According to WC, MgCu2-type ZrZn$_{2}$ has a unit-cell volume of 385.0 Å³ and a number of formula units Z of 8.
According to PBE+D3, Br1 H2 Li1 O1 in Cmcm has a volume of the conventional unit cell of 496.9 Å³ and a number of formula units Z of 8.
According to PBEsol, hexagonal Ag2O in P-3m1 has a volume of the unit cell (3 atoms) of 41.02 Å³.
According to HSEsol, As2 Rh2 Si1 Te1 in P2$_{1}$ has a cell volume V of 211.3 Å³, a number of atoms in the cell of 12 and a volume per atom of 17.61 Å³.
According to r²SCAN, YSc2In3Te6 in C2/m has a volume of the unit cell of 765.5 Å³ and a number of formula units Z of 2.
According to r2SCAN+rVV10, the barium copper phosphide BaCu$_{2}$P$_{4}$ in Fddd has a cell volume V (Z = 8) of 1038 Å³ and a volume per atom of 18.54 Å³.
At the PBE level, InGaSeTe in C2 shows a cell volume of 481.3 Å³, a number of formula units Z of 4 and a volume per atom of 30.08 Å³.
According to PBE, the Cu-Pd-Ni-Zn compound CuPdNiZn in F$\bar{4}$3m has a unit cell volume of 207.3 Å³ and a number of atoms in the cell of 16.
According to GFN1-xTB (tight binding), GaAl2P3 in Cc has a unit-cell volume (24 atoms) of 522.1 Å³ and a volume per atom of 21.75 Å³.
At the LDA level, neodymium tetraboride in P4/mbm shows a cell volume V of 206.8 Å³ and a number of atoms in the cell of 20.
According to r²SCAN, the Sr-Pd-Tl compound Sr$_{2}$Pd$_{3}$Tl$_{5}$ in Cmc2$_{1}$ has a cell volume V (40 atoms) of 990.8 Å³.
At the PBEsol level, the cesium thallium oxide CsTlO$_{2}$ in R$\bar{3}$m shows a unit cell volume (hexagonal axes, 12 atoms) of 216.0 Å³.
At the PET-OMat-S (machine-learned potential) level, the hafnium scandium nitride Hf$_{2}$ScN in P6$_{3}$/mmc shows a cell volume of 142.3 Å³ and a number of formula units Z of 2.
At the r²SCAN level, the lanthanum iridium palladium germanide La$_{2}$IrPd$_{3}$Ge$_{4}$ in P4mm shows a unit-cell volume (Z = 1) of 193.3 Å³.
At the PBE level, Ge3 O12 Sn1 Zn4 in Cm shows a volume of the conventional unit cell of 596.3 Å³ and a number of atoms in the cell of 40.
According to BEEF-vdW, ZnSc2GeO6 in P-3m1 has a volume of the unit cell of 128.8 Å³ and a number of formula units Z of 1.